With r2SCAN+rVV10 shifted to the HSE06 gap, we obtain for triclinic C18H18N2O in P-1 a principal refractive index at 589 nm (30° from a) of 1.67, a refractive index at 589 nm in a direction 42° from the b axis of 1.95 and a refractive index at 589 nm in a direction 51° from the b axis of 2.03.
Calculations on n-type carriers in orthorhombic CuIrSiS4 in Imma with r2SCAN + SOC yield a Seebeck coefficient α for a doping density of 1e+18/cm³ at 600 K of -515 μV/K, a Seebeck coefficient α for a doping density of 1e+19/cm³ at 600 K of -322 μV/K, a Seebeck coefficient α for a doping density of 1e+20/cm³ at 600 K of -166 μV/K and a Seebeck coefficient α for a doping density of 1e+21/cm³ at 600 K of -100 μV/K.
With r²SCAN, we obtain for Zr2TiPt4Sb4 in I-42m an electron occupation of the 4d subshell per zirconium atom of 3.0, an occupied Zr 4d band center relative to the valence band maximum of -2.76 eV, an electron occupation of the 3d subshell per titanium atom of 2.8, an occupied Ti 3d band center relative to the valence band maximum of -2.04 eV, an electron occupation of the 5d subshell per platinum atom of 8.9 and an occupied Pt 5d band center relative to the valence band maximum of -3.98 eV.
With r²SCAN, we obtain for YNiSn4 in Cmmm a width of the hyperbolic region of 0.00 eV and a ⟨ε_2^inter⟩ (800–2500 nm) of 44.